First-principles data

compound & symmetry & theory & result \\
\hline
RbLi2O3 & Imm2 & PBEsol & unit cell volume (Z = 4) 337.3 Å³ \\
La2Ti2O7 & C2/m, #12 & PBEsol & unit cell volume 357.1 Å³; number of atoms in the cell 22 \\
Pt6AsTe3 & R3m, #160 & r2SCAN & unit cell volume (hexagonal axes) 618.3 Å³; number of atoms in the cell 30 \\
LaGaAl & Pnma, #62 & r2SCAN & unit cell volume (Z = 4) 281.6 Å³ \\
rhombohedral KNbO3 & - & PET-OMat-S (machine-learned potential) & unit cell volume (hexagonal axes) 205.5 Å³; number of atoms in the cell 15 \\
CuAgBr2 & P-4m2, #115 & SevenNet-0+D3(BJ) (machine-learned potential) & unit cell volume (4 atoms) 102.4 Å³; volume per atom 25.59 Å³ \\
SrSnO3 & R-3 & r2SCAN & unit cell volume (hexagonal axes) 441.3 Å³; number of atoms in the cell 30 \\
LaCu4Ag2 & I4/mmm & PET-OMAD-S (machine-learned potential) & unit cell volume (14 atoms) 226.6 Å³ \\
Be2Zn5S5Se2 & R3m, #160 & r2SCAN & unit cell volume (hexagonal axes, 42 atoms) 796.9 Å³; volume per atom 18.97 Å³ \\
ScAuS2 & P3m1, #156 & vdW-DF3-opt1 & unit cell volume 80.66 Å³; number of formula units Z 1 \\
Cs6SCl & C2/m, #12 & vdW-DF3-opt2 & unit cell volume 1102 Å³; number of atoms in the cell 16 \\
NaCmI4 & P-1 & r²SCAN+rVV10 & unit cell volume 450.7 Å³; number of atoms in the cell 12 \\